Simulation summary

With DFT-r2SCAN, we obtain for Ra3Ga5 (P63/mmc) a magnetic moment of 0.00 μB per formula unit.
With r2SCAN+rVV10, we obtain for tetragonal La16FeCu15Sb32 (lanthanum iron copper antimonide) (No. 121) a magnetic moment of 0.00 μB/formula unit.
With DFT-r2SCAN, we obtain for tetragonal InTiWN2 (indium titanium tungsten nitride) (No. 129) a magnetic moment per formula unit of 0.00 μB.
With DFT-PBEsol, we obtain for tetragonal PdFePt3Ni3 intermetallic (No. 115) (remark: another spin order may be lower) a total spin moment of 6.37 μB/formula unit.
With HSE12s, we obtain for rhombohedral NiRhF6 (nickel rhodium fluoride) (No. 148) a net magnetic moment of 3.00 μB per formula unit.
Calculations on orthorhombic K2NiP2 (potassium nickel phosphide) (No. 63) with DFT-r2SCAN yield a magnetic moment of 0.64 μB per formula unit.
Calculations on trigonal Ti3SiN2 (No. 164) with DFT-r2SCAN yield a magnetic moment per formula unit of 0.00 μB.
Calculations on tetragonal PrRuSi (praseodymium ruthenium silicide) (No. 129) with DFT-PBEsol (remark: other calculations of this phase find no net moment) yield a magnetic moment of 2.31 μB per formula unit.
Calculations on CoPt2Pd (P4/mmm) with OFR2 yield a total spin moment of 2.92 μB per formula unit.
With DFT-r2SCAN, we obtain for Co2NiSiO4 (Fmm2) (remark: another spin order may be lower) a net moment of 6.0 μB/formula unit.
With DFT (LDA), we obtain for rhombohedral MnMgPCl (No. 160) (remark: not the ground state) a total magnetic moment of 3.15 μB per formula unit.
With DFT-r2SCAN, we obtain for LiVAu6 (Fm-3m) a total moment μ_tot of 3.50 μB per formula unit.
Calculations on hexagonal Ti3RhC2 (titanium rhodium carbide) (No. 194) with DFT-r2SCAN yield a total magnetic moment of 0.00 μB per formula unit.
Calculations on tetragonal Al2SbP (No. 122) with HSE06+D3 yield a magnetic moment of 0.00 μB per formula unit.
With r2SCAN+rVV10, we obtain for Ba2MgH6 (Fm-3m) a total magnetic moment of 0.00 μB per formula unit.
Calculations on trigonal Na7Pd4As (sodium palladium arsenide) (No. 156) with DFT-PBEsol yield a total magnetic moment per formula unit of 0.00 μB.